{"compound": "AgScSnS4", "space_group": "Imma", "method": "LDA", "remark": "doubtful: it includes the strain energy of another functional's geometry", "formation enthalpy [eV/atom]": -0.99}
{"compound": "Sr3LaH9", "space_group": "P3m1", "method": "r2SCAN", "formation enthalpy [eV/atom]": -0.66}
{"compound": "NpPuO4", "space_group": "R-3m", "method": "r2SCAN+U", "formation enthalpy [eV/atom]": -3.64}
{"compound": "AlGaP2Te6Se2", "space_group": "P1", "method": "PET-OMat-S (machine-learned potential)", "formation enthalpy [eV/atom]": -0.12}
{"compound": "Pd2Tl3", "space_group": "P-3m1", "method": "r2SCAN+D3(BJ)", "formation enthalpy [eV/atom]": -0.17}
{"compound": "CuPSe3", "space_group": "R-3", "method": "r2SCAN+rVV10", "formation enthalpy [eV/atom]": -0.13}
{"compound": "HgC2NH8Br3", "space_group": "P2_1/m", "method": "r2SCAN+rVV10", "formation enthalpy [eV/atom]": -0.40}
{"compound": "Na2BeSnCl6", "space_group": "R3", "method": "r2SCAN+rVV10", "formation enthalpy [eV/atom]": -1.68}
{"compound": "RbCuZnSe2", "space_group": "Cmme", "method": "HSE06", "formation enthalpy [eV/atom]": -0.85}
{"compound": "Na3Cd2RhO6", "space_group": "C2/m", "method": "r2SCAN", "formation enthalpy [eV/atom]": -1.33}
{"compound": "Ta4Se9", "space_group": "Cmcm", "method": "r2SCAN+rVV10", "formation enthalpy [eV/atom]": -0.85}
{"compound": "Cu2MgSiSe3S", "space_group": "Pmn2_1", "system": "NSP calculation", "method": "r2SCAN+rVV10", "formation enthalpy [eV/atom]": -0.68}
{"compound": "Sc4SbTe4", "space_group": "I4/m", "method": "PBEsol", "formation enthalpy [eV/atom]": -1.13}
{"compound": "GaAlAsSb", "space_group": "Pmc2_1", "method": "r2SCAN", "formation enthalpy [eV/atom]": -0.36}
{"compound": "ThInH", "space_group": "Cmcm", "method": "r2SCAN", "formation enthalpy [eV/atom]": -0.55}
{"compound": "BaNa2Mg", "space_group": "Fm-3m", "method": "SCAN", "formation enthalpy [eV/atom]": 0.07}
{"compound": "Ni2IrPt2", "space_group": "R-3m", "method": "r2SCAN", "formation enthalpy [eV/atom]": 0.00}
{"compound": "CsBaBr3", "space_group": "Pnma", "method": "r2SCAN+rVV10+SOC", "formation enthalpy [eV/atom]": -2.52}
{"compound": "KW6O14(PO4)2", "space_group": "Pm", "method": "r2SCAN+U", "formation enthalpy [eV/atom]": -2.30}
{"compound": "In3GaP3As", "space_group": "Amm2", "method": "r2SCAN+rVV10", "formation enthalpy [eV/atom]": -0.37}
{"compound": "WVN", "space_group": "P3m1", "method": "r2SCAN+SOC", "formation enthalpy [eV/atom]": -0.47}
{"compound": "Ru4PtNi", "space_group": "Cm", "system": "Cm order with 50% unlike pairs", "method": "MACE-MPA-0 (machine-learned potential)", "formation enthalpy [eV/atom]": 0.07}
{"compound": "Ba3Eu3Ca2Mg4", "space_group": "I4/mmm", "method": "PBEsol", "remark": "not the ground state", "formation enthalpy [eV/atom]": -0.02}
{"compound": "La2Er2Mg2InAl", "space_group": "P4mm", "method": "r2SCAN", "formation enthalpy [eV/atom]": -0.35}